Computed values

At the DFT-r2SCAN level, the Sn5Zn2Hg3Cu10S20 (2 0 -1) surface [C2, monoclinic] (Cu-terminated, with S, Sn and CuS2 beneath and, on the other side, S-terminated, with Zn beneath) shows a mean specific surface energy of 0.52 J/m2 and a mean tensile surface stress averaged over in-plane directions of 0.3 N/m.
According to DFT-r2SCAN, the Cr5Si3B (10-11) surface [P63/mcm, hexagonal] (Cr2B-terminated, with CrSi beneath and, on the other side, CrSi-terminated, with CrSi and CrSi beneath) has a mean specific surface energy of 2.33 J/m2 and a mean tensile surface stress averaged over in-plane directions of 1.5 N/m.
At the DFT-r2SCAN level, the (100) surface of Ta2Si [I4/mcm] (ending in half a plane of Ta over Si and, on the other side, ending in half a plane of Ta over Ta) shows a mean specific surface energy of 3.23 J/m2 and a mean tensile surface stress averaged over in-plane directions of 2.2 N/m.
According to DFT-r2SCAN, the dinickel boride (1 1 0) surface [I4/mcm, tetragonal] (Ni-terminated, with 2 B beneath and, on the other side, terminated by 2 Ni, with Ni beneath) has a mean specific surface energy of 2.65 J/m2 and a mean tensile surface stress averaged over in-plane directions of 2.5 N/m.
At the DFT-r2SCAN level, the NiAs-type PbPt (10-11) surface (Pb-terminated, with Pt beneath and, on the other side, Pt-terminated, with Pb beneath) shows a mean specific surface energy of 0.96 J/m2 and a mean tensile surface stress averaged over in-plane directions of 0.7 N/m.
According to DFT-r2SCAN, the hexagonal magnesium diboride (10-10) surface (Mg-terminated, with B beneath and, on the other side, B-terminated, with B beneath) has a mean specific surface energy of 2.29 J/m2 and a mean tensile surface stress averaged over in-plane directions of 0.0 N/m.
At the DFT-r2SCAN level, the (111) surface of Ti4Ni2O [Fd-3m] (ending in 3 Ti over TiO3 and, on the other side, ending in 3 Ni over 3 Ti) shows a mean specific surface energy of 2.31 J/m2 and a mean tensile surface stress averaged over in-plane directions of 2.4 N/m.
At the r2SCAN+rVV10 level, the Cu2SiTe3 (1 0 1) surface [Imm2, orthorhombic] (terminated by 2 Cu, with Si beneath and, on the other side, terminated by 3 Te, with Si beneath) shows a mean specific surface energy of 0.51 J/m2 and a mean tensile surface stress averaged over in-plane directions of 0.2 N/m.
At the DFT-r2SCAN level, the ZnMgSi2P4 (1 1 0) surface [I-4, tetragonal] (P-terminated, with MgSi beneath and, on the other side, P-terminated, with ZnSi beneath) shows a mean specific surface energy of 0.91 J/m2, a surface LUMO depth below the bulk conduction band minimum of 0.40 eV and a mean tensile surface stress averaged over in-plane directions of 0.9 N/m.
According to DFT-r2SCAN, the Rh3Nb (1 0 0) surface [Pm-3m, cubic] (terminated by 2 Rh, with NbRh beneath and, on the other side, NbRh-terminated, with 2 Rh beneath) has a mean specific surface energy of 2.81 J/m2 and a mean tensile surface stress averaged over in-plane directions of 2.2 N/m.
At the r2SCAN+U level, the (010) surface of BaCo4InO7 [P1] (ending in Co over O and Co2O3 and, on the other side, ending in Co over O and BaCoInO) shows a mean specific surface energy of 1.22 J/m2 and a mean tensile surface stress averaged over in-plane directions of 0.0 N/m.
According to DFT-r2SCAN, the AlZn3Ba4 (0 1 0) surface [Pmm2, orthorhombic] (Ba2Zn2-terminated, with Ba2ZnAl beneath and, on the other side, Ba2ZnAl-terminated, with Ba2Zn2 beneath) has a mean specific surface energy of 0.59 J/m2 and a mean tensile surface stress averaged over in-plane directions of 0.2 N/m.
According to DFT-r2SCAN, the BiIn5 (01-12) surface [R32, rhombohedral] (In-terminated, with In and In beneath and, on the other side, InBi-terminated, with In beneath) has a mean specific surface energy of 0.29 J/m2 and a mean tensile surface stress averaged over in-plane directions of 0.4 N/m.
According to DFT-r2SCAN, the IrLaGe (1 0 1) surface [I41md, tetragonal] (La-terminated, with Ir beneath and, on the other side, La-terminated, with Ge beneath) has a mean specific surface energy of 1.21 J/m2 and a mean tensile surface stress averaged over in-plane directions of 0.8 N/m.
According to DFT-r2SCAN, the (010) surface of Sc5Rh2In4 [Pbam] (ending in Sc over In and, on the other side, ending in In over Sc) has a mean specific surface energy of 1.36 J/m2 and a mean tensile surface stress averaged over in-plane directions of 0.9 N/m.
According to DFT-r2SCAN, the GaAu2Mg (10-12) surface [P63/mmc, hexagonal] (MgAu-terminated, with 2 Ga beneath and, on the other side, terminated by 2 Au, with MgAu beneath) has a mean specific surface energy of 0.97 J/m2 and a mean tensile surface stress averaged over in-plane directions of 1.0 N/m.
According to DFT-r2SCAN, the Al8HfSc3 (10-11) surface [R3m, rhombohedral] (terminated by half a layer of Al, with Sc, 3 Al, Sc, Al and Hf beneath and, on the other side, terminated by half a layer of Al, with Sc, 3 Al and Hf beneath) has a mean specific surface energy of 1.55 J/m2 and a mean tensile surface stress averaged over in-plane directions of 1.7 N/m.
At the DFT-r2SCAN level, the (110) surface of Zr4Ir2N [Fd-3m] (ending in Zr3Ir2N over Zr2Ir and, on the other side, ending in Zr2Ir over ZrN) shows a mean specific surface energy of 2.16 J/m2 and a mean tensile surface stress averaged over in-plane directions of 1.4 N/m.
According to DFT-r2SCAN, the (11-20) surface of Sc3AgAl3Si2 [P-62m] (ending in Sc over AgSi2 and, on the other side, ending in 2 Sc over Al) has a mean specific surface energy of 1.27 J/m2 and a mean tensile surface stress averaged over in-plane directions of 1.6 N/m.
According to DFT-r2SCAN, the (100) surface of theta-CuAl2 [I4/mcm] (ending in half a plane of Al over Cu and, on the other side, ending in half a plane of Al over Al) has a mean specific surface energy of 1.42 J/m2 and a mean tensile surface stress averaged over in-plane directions of -0.4 N/m.
At the DFT-r2SCAN level, the Ga3IrScY2Ge2 (0 0 1) surface [Amm2, orthorhombic] (terminated by 2 Ga, with Ir beneath and, on the other side, Ga-terminated, with 2 Y beneath) shows a mean specific surface energy of 1.20 J/m2 and a mean tensile surface stress averaged over in-plane directions of 0.7 N/m.
According to DFT-r2SCAN, the (10-10) surface of LaNiZn [P-62m] (ending in half a plane of Zn over Ni and, on the other side, ending in half a plane of Zn over LaNiZn) has a mean specific surface energy of 1.08 J/m2 and a mean tensile surface stress averaged over in-plane directions of 0.6 N/m.
At the DFT-r2SCAN level, the (110) surface of L12 Mn3Rh [Pm-3m] (ending in MnRh over 2 Mn and, on the other side, ending in 2 Mn over MnRh) shows a mean specific surface energy of 1.98 J/m2 and a mean tensile surface stress averaged over in-plane directions of 1.1 N/m.